When HfMn₄B₂ (Cmmm, orthorhombic) is calculated with r²SCAN, the magnetic moment per formula unit is 0.00 μB.
We ran r²SCAN+U+rVV10 on Bi₂CuCoO₆ (Pnma, orthorhombic) and found that its total magnetic moment is 0.00 μB per formula unit.
When NiPtNbO₆ (P4₂nm, tetragonal) is calculated with r²SCAN+U, the magnetic moment is 3.0 μB/formula unit.
When Li₂SiO₃ (Cmc2₁, orthorhombic) is calculated with r²SCAN+rVV10, the net moment m per formula unit is 0.00 μ_B.
We ran r²SCAN on NiGa (Cmcm) and found that its magnetic moment is 0.00 μB per formula unit.
When K₂Mn₄GeSe₃ (Amm2, orthorhombic) is calculated with r²SCAN+rVV10, the net moment m per formula unit is 0.00 μ_B.
We ran r²SCAN on V₄SnGeN₂ (P6̄m2, hexagonal) and found that its net moment is 0.5 μB/formula unit.
When VBr2 (R-3m) is calculated with r²SCAN+U+rVV10, the net moment is 0.00 μB/formula unit.
We ran vdW-DF3-opt2 on Bi2AuS3Cl (Cm) and found that its total spin moment is 0.00 μB/formula unit.
When GeSiTe₃ (P3̄1m, trigonal) is calculated with r²SCAN+rVV10, the net moment is 0.00 μB/formula unit.
We ran r²SCAN on K₂MnPt₉Si₅ (C2, monoclinic) and found that its net magnetic moment is 0.00 μB per formula unit.
We ran LDA on NiCuC4N4 (Cmcm) (remark: doubtful: the run may have ended in a false, metastable or unconverged electronic or spin state) and found that its total magnetic moment is 0.00 μB per formula unit.
When ZrNbO₄F (P222₁, orthorhombic) is calculated with r²SCAN+rVV10, the magnetic moment is 0.00 μB per formula unit.
When MgScZrN₃ (C2/m, monoclinic) is calculated with r²SCAN, the magnetic moment is 0.00 μB per formula unit.
We ran GGA-PBE on CdMnSeTe (Cm) and found that its magnetic moment is 0.00 μB/formula unit.
When Pt₃Al₄ (P4/mmm, tetragonal) is calculated with r²SCAN, the magnetic moment is 0.00 μB/formula unit.
When SrMn₂Ge (I4/mmm, tetragonal) is calculated with r²SCAN, the total spin moment is 2.01 μB per formula unit.
We ran r²SCAN+U+rVV10 on V₂OCl₄ (C2/m, monoclinic) (remark: the magnetic order is undecided) and found that its net magnetic moment is 4.00 μB per formula unit.
We ran HSE06+D3 on GdBiTe₃ (R3m, rhombohedral) (remark: the magnetic order is undecided) and found that its magnetic moment is 0.00 μB/formula unit.
When CaRhSn2 (Cmcm) is calculated with r²SCAN, the magnetic moment is 0.00 μB/formula unit.
We ran r²SCAN on Ca₂₄Ru₅MoO₃₆ (P3̄, trigonal) (remark: the magnetic order is undecided) and found that its net moment m per formula unit is 0.00 μ_B.
When Zn3Ta2O8 (C2/c) is calculated with r²SCANh, the total spin moment is 0.00 μB per formula unit.
When Ni₅Ge (Cmme, orthorhombic) is calculated with BEEF-vdW (remark: other calculations of this phase find no net moment), the magnetic moment per formula unit is 0.75 μB.
When CuAl₂O₄ spinel is calculated with GGA-PBEsol, the magnetic moment per formula unit is 1.00 μB.
When Mn2Pu3N6 (I4/mmm) is calculated with r²SCAN, the total magnetic moment is 1.13 μB per formula unit.
When CrIrGa₂ (Fm3̄m, cubic) is calculated with LDA, the magnetic moment is 2.91 μB per formula unit.
When MoPt₂Co (Cmcm, orthorhombic) is calculated with SOGGA11 (remark: other calculations of this phase find no net moment), the net magnetic moment is 0.64 μB/formula unit.
We ran r²SCAN on Mg₂RuH₆ (Fm3̄m, cubic) and found that its magnetic moment is 0.00 μB/formula unit.
When V₂GaN (P6₃/mmc, hexagonal) is calculated with r²SCAN, the net magnetic moment is 0.00 μB/formula unit.
We ran GGA-PBEsol on Mn₂Ge₂STe₃ (R3m, rhombohedral) (remark: not the ground state) and found that its net magnetic moment is 9.53 μB/formula unit.
When Rh₂Co₃ (Fmmm, orthorhombic) is calculated with GGA-PBEsol (remark: another spin order may be lower), the magnetic moment is 5.96 μB per formula unit.
When (NO₂)₈NbSb₇F₄₈ (Immm, orthorhombic) is calculated with optB86b-vdW, the magnetic moment is 0.00 μB/formula unit.